According to DFT-r2SCAN, ZrCuGa (space group P6₃/mmc) has a mean Bader charge (Zr) of 1.43 e, a mean Bader charge (Cu) of -0.87 e and a mean Bader charge (Ga) of -0.56 e.
According to DFT-r2SCAN, Ba₂In₃Sn₄ (space group Cmce) has a mean Bader charge (Ba) of 1.21 e, a mean Bader charge (In) of -0.03 e and a mean Bader charge (Sn) of -0.58 e.
According to r2SCAN+rVV10, Tl₄SrBr₆ (space group R-3c) has a mean Bader charge (Tl) of 0.69 e, a mean Bader charge (Sr) of 1.55 e and a mean Bader charge (Br) of -0.72 e.
At the DFT-r2SCAN level, RuRh3In4 (space group P4/mmm) shows a mean Bader charge (Ru) of -0.63 e, a mean Bader charge (Rh) of -0.68 e and a mean Bader charge (In) of 0.67 e.
According to DFT-r2SCAN, AgPd₃O₆ (space group Cmmm) has a mean Bader charge (Ag) of 1.02 e, a mean Bader charge (Pd) of 1.34 e and a mean Bader charge (O) of -0.84 e.
According to DFT-r2SCAN, Y₃Si₃O₁₀F (space group P2₁/c) has a mean Bader charge (Y) of 2.33 e, a mean Bader charge (Si) of 3.32 e, a mean Bader charge (O) of -1.61 e and a mean Bader charge (F) of -0.82 e.
At the r2SCAN+rVV10 level, CrTa2S6 (space group C2/m) shows a mean Bader charge (Cr) of 1.09 e, a mean Bader charge (Ta) of 2.10 e and a mean Bader charge (S) of -0.88 e.
According to DFT-r2SCAN, Cu2ZrTe2Se (space group C2/m) has a mean Bader charge (Cu) of 0.21 e, a mean Bader charge (Zr) of 1.77 e, a mean Bader charge (Te) of -0.72 e and a mean Bader charge (Se) of -0.74 e.
According to r2SCAN+U+rVV10, Tl₃VBr₇ (space group C2) has a mean Bader charge (Tl) of 0.76 e, a mean Bader charge (V) of 1.64 e and a mean Bader charge (Br) of -0.56 e.
At the DFT-r2SCAN level, Fe6RhPt (space group P4/mmm) shows a mean Bader charge (Fe) of 0.33 e, a mean Bader charge (Rh) of -0.85 e and a mean Bader charge (Pt) of -1.15 e.
According to DFT-r2SCAN, ScPd₂Al₄ (space group Pnma) has a mean Bader charge (Sc) of 1.50 e, a mean Bader charge (Pd) of -3.37 e and a mean Bader charge (Al) of 1.31 e.
At the DFT-r2SCAN level, SrPd₂In₄ (space group Pnma) shows a mean Bader charge (Sr) of 1.32 e, a mean Bader charge (Pd) of -0.98 e and a mean Bader charge (In) of 0.16 e.
At the r2SCAN+rVV10 level, IrSF (space group R3m) shows a mean Bader charge (Ir) of 0.81 e, a mean Bader charge (S) of -0.12 e and a mean Bader charge (F) of -0.69 e.
According to DFT-r2SCAN, PtCu₂Au (space group P4/mmm) has a mean Bader charge (Pt) of -0.45 e, a mean Bader charge (Cu) of 0.38 e and a mean Bader charge (Au) of -0.31 e.
According to DFT-r2SCAN, AuBe₁₂ (space group I4/mmm) has a mean Bader charge (Au) of -1.48 e and a mean Bader charge (Be) of 1.19 e.
At the DFT-r2SCAN level, AgIr₄S₈ (space group C2/m) shows a mean Bader charge (Ag) of 0.44 e, a mean Bader charge (Ir) of 0.60 e and a mean Bader charge (S) of -0.35 e.
According to DFT-r2SCAN, Sc₃Mg₁₂Ag (space group P4/mmm) has a mean Bader charge (Sc) of 0.86 e, a mean Bader charge (Mg) of 0.08 e and a mean Bader charge (Ag) of -3.59 e.
At the r2SCAN+rVV10 level, BaMnS₂ (space group P4/nmm) shows a mean Bader charge (Ba) of 1.49 e, a mean Bader charge (Mn) of 1.16 e and a mean Bader charge (S) of -1.33 e.
According to DFT-r2SCAN, beta-HgCrO₄ has a mean Bader charge (Hg) of 1.29 e, a mean Bader charge (Cr) of 2.19 e and a mean Bader charge (O) of -0.87 e.
According to r2SCAN+rVV10, C₁₃H₁₈N₂O₆ (space group P-1) has a mean Bader charge (C) of 0.45 e, a mean Bader charge (H) of 0.24 e, a mean Bader charge (O) of -1.26 e and a mean Bader charge (N) of -1.32 e.
According to r2SCAN+U, Na₂AlCrO₄ (space group P2/m) has a mean Bader charge (Na) of 0.86 e, a mean Bader charge (Al) of 2.57 e, a mean Bader charge (Cr) of 1.82 e and a mean Bader charge (O) of -1.53 e.
At the DFT-r2SCAN level, Mg₃TeO₆ (space group R-3) shows a mean Bader charge (Mg) of 1.77 e, a mean Bader charge (Te) of 3.46 e and a mean Bader charge (O) of -1.46 e.
At the r2SCAN+U level, BaSr₂Cr₂O₈ (space group C2) shows a mean Bader charge (Ba) of 1.63 e, a mean Bader charge (Sr) of 1.66 e, a mean Bader charge (Cr) of 2.07 e and a mean Bader charge (O) of -1.14 e.
According to r2SCAN+rVV10, C₁₄H₁₃N₅O₅S (space group P-1) has a mean Bader charge (C) of 0.55 e, a mean Bader charge (H) of 0.17 e, a mean Bader charge (O) of -1.28 e, a mean Bader charge (N) of -1.33 e and a mean Bader charge (S) of 3.14 e.
According to DFT-r2SCAN, YRhIrIn (space group F-43m) has a mean Bader charge (Y) of 1.67 e, a mean Bader charge (Rh) of -0.82 e, a mean Bader charge (Ir) of -1.38 e and a mean Bader charge (In) of 0.53 e.
According to DFT-r2SCAN, ZrNiAl₄ (space group Cmcm) has a mean Bader charge (Zr) of 1.26 e, a mean Bader charge (Ni) of -3.86 e and a mean Bader charge (Al) of 0.65 e.
According to DFT-r2SCAN, La₆RuRhIr₂ (space group R3) has a mean Bader charge (La) of 1.19 e, a mean Bader charge (Ru) of -1.69 e, a mean Bader charge (Rh) of -1.63 e and a mean Bader charge (Ir) of -1.90 e.
According to DFT-r2SCAN, MnCu₂Zn (space group Fm-3m) has a mean Bader charge (Mn) of 0.64 e, a mean Bader charge (Cu) of -0.36 e and a mean Bader charge (Zn) of 0.08 e.
At the r2SCAN+rVV10 level, NaInHfCl₆ (space group P-31c) shows a mean Bader charge (Na) of 0.88 e, a mean Bader charge (In) of 0.86 e, a mean Bader charge (Hf) of 2.50 e and a mean Bader charge (Cl) of -0.71 e.
According to DFT-r2SCAN, BaNi₃Sb₂ (space group C2/m) has a mean Bader charge (Ba) of 1.25 e, a mean Bader charge (Ni) of -0.17 e and a mean Bader charge (Sb) of -0.37 e.
At the DFT-r2SCAN level, Ag₂ZnF₈ (space group P2₁/c) shows a mean Bader charge (Ag) of 1.56 e, a mean Bader charge (Zn) of 1.58 e and a mean Bader charge (F) of -0.59 e.
At the DFT-r2SCAN level, Y₇Ni₅In₆Ge₃ (space group P-6) shows a mean Bader charge (Y) of 1.63 e, a mean Bader charge (Ni) of -0.96 e, a mean Bader charge (In) of -0.47 e and a mean Bader charge (Ge) of -1.26 e.